DFT results

According to r2SCAN+U shifted to the HSE06 gap, Ca2CrNbO6 [P21/c] has a 589 nm refractive index for polarization 14° off the c-axis of 2.20, a n(589 nm) at 49° from the a axis of 2.21 and a refractive index nb at 589 nm of 2.22.